Simulation summary

At the PBEsol level, orthorhombic Ge1 Sc2 Ti1 (Cmcm, orthorhombic) (remark: doubtful: it relaxed to a cell whose proportions differ from the given one's by over 8%) shows a unit cell volume (Z = 4) of 292.2 Å³ and a volume per atom of 18.26 Å³.
According to SevenNet-0 (machine-learned potential), hexagonal In1 Mn2 N1 (P6<sub>3</sub>/mmc, hexagonal) (remark: not the ground state) has a unit cell volume (8 atoms) of 99.77 Å³.
At the r2SCAN level, orthorhombic Cu5 Os1 Sc6 (Immm, orthorhombic) shows a unit cell volume (24 atoms) of 405.4 Å³.
According to r2SCAN, tetragonal silver zinc tin sulfide (I-4, tetragonal) has a unit cell volume of 366.9 Å³ and a number of formula units Z of 2.
At the r2SCAN level, orthorhombic C1 N1 Nb1 W1 (Pmm2, orthorhombic) shows a unit cell volume (Z = 1) of 42.76 Å³.
According to HISS, orthorhombic Ga3 Hf1 Nb2 Ni6 (Immm, orthorhombic) has a unit cell volume of 314.7 Å³, a number of formula units Z of 2 and a volume per atom of 13.11 Å³.
According to r2SCAN, RuIrO3 (P21/m) has a unit cell volume of 479.2 Å³, a number of formula units Z of 8 and a volume per atom of 11.98 Å³.
According to r2SCAN, B1 lithium chloride (remark: doubtful) has a unit cell volume (Z = 4) of 134.0 Å³ and a volume per atom of 16.75 Å³.
At the r2SCAN level, orthorhombic Co3 O8 Ti1 (Immm, orthorhombic) shows a unit cell volume (24 atoms) of 217.2 Å³.
At the LDA level, L12 CrPd<sub>3</sub> (remark: not the ground state) shows a unit cell volume of 54.49 Å³ and a number of atoms in the cell of 4.
According to r2SCAN, hexagonal N1 Re3 (P-6m2, hexagonal) has a unit cell volume (Z = 1) of 48.84 Å³.
At the r²SCAN+U level, triclinic Hg1 O12 Pu3 Tl2 (P-1, triclinic) shows a unit cell volume of 321.7 Å³, a number of atoms in the cell of 18 and a volume per atom of 17.87 Å³.
At the rSCAN level, orthorhombic Al3 As2 P1 (Cmc2<sub>1</sub>, orthorhombic) shows a unit cell volume (Z = 4) of 529.2 Å³.
According to r²SCAN+D3(BJ), KI (Fm-3m) has a unit cell volume of 344.5 Å³ and a number of atoms in the cell of 8.
At the r²SCAN+rVV10 level, SbNF10 (P4/n) shows a unit cell volume of 315.8 Å³ and a number of formula units Z of 2.
According to PBE, hexagonal Br2 K1 P1 Ti1 (P-6m2, hexagonal) has a unit cell volume (Z = 1) of 145.1 Å³.
At the r²SCAN+U level, monoclinic As1 Ni1 O5 Rh1 (C2/c, monoclinic) shows a unit cell volume (32 atoms) of 377.3 Å³.
At the PET-MAD-S 1.6 (machine-learned potential) level, Cd2Zn3S2Te3 (R3m) shows a unit cell volume (hexagonal axes) of 815.5 Å³ and a number of formula units Z of 3.
According to r2SCAN, Hg2TlAlCl4 (Cm) has a unit cell volume of 519.9 Å³ and a number of formula units Z of 2.
According to HSE06, tetragonal Ag1 C1 Ir1 Y2 (P4/mmm, tetragonal) has a unit cell volume of 96.63 Å³ and a number of atoms in the cell of 5.
At the r2SCAN level, monoclinic O1 Rb2 S3 Y2 (Pm, monoclinic) shows a unit cell volume (Z = 1) of 202.1 Å³.
At the r2SCAN level, orthorhombic Al1 Cs1 F6 Zn1 (Imma, orthorhombic) shows a unit cell volume of 519.1 Å³, a number of atoms in the cell of 36 and a volume per atom of 14.42 Å³.
According to TPSS, cubic C1 Sc3 Si1 (Pm-3m, cubic) has a unit cell volume of 86.53 Å³, a number of formula units Z of 1 and a volume per atom of 17.31 Å³.
According to MACE-MPA-0 (machine-learned potential), monoclinic S4 Ta1 V1 (P2/c, monoclinic) has a unit cell volume (12 atoms) of 223.4 Å³.
According to r²SCAN+rVV10, orthorhombic Ag1 Cs1 O1 (Cmcm, orthorhombic) has a unit cell volume (Z = 4) of 303.0 Å³ and a volume per atom of 25.25 Å³.
According to PET-OMat-S (machine-learned potential), tetragonal Pd3 Rh1 (I4/mmm, tetragonal) has a unit cell volume (Z = 2) of 119.7 Å³.
According to r2SCAN, BaNb2O4 (Pbcm) has a unit cell volume of 400.7 Å³ and a number of atoms in the cell of 28.
At the MACE-MPA-0 (machine-learned potential) level, tetragonal C1 O1 Ti2 (I4<sub>1</sub>/amd, tetragonal) shows a unit cell volume (Z = 4) of 161.5 Å³ and a volume per atom of 10.09 Å³.
According to r²SCAN+D3(BJ), Ga3AlSb4 (Pm) has a unit cell volume of 228.3 Å³ and a number of formula units Z of 1.
According to HSE06, monoclinic As2 K1 (C2/m, monoclinic) has a unit cell volume of 354.6 Å³ and a number of atoms in the cell of 12.
According to r²SCAN+U, olivine FePO4 (Pnma) has a unit cell volume of 275.5 Å³ and a number of atoms in the cell of 24.
At the RPBE level, rhombohedral Cd1 P1 Sb1 Si1 (R3m, rhombohedral) shows a unit cell volume (hexagonal axes) of 329.8 Å³ and a number of formula units Z of 3.